Simulation summary

Compound, Space group, Functional, Result
CuPb₃Zr₅, "P6₃/mcm, No. 193", r2SCAN, conventional cell volume 393.3 Å³; number of atoms in the cell 18
As₂BCo₂Fe₂, "I4/m, No. 87", r2SCAN, conventional cell volume (28 atoms) 332.4 Å³